chalcopyrite BeCN2, compare: structure by DFT (PBEsol) → volume in PBEsol 6.07 Å³ per atom, formation energy in PBEsol -0.537 eV per atom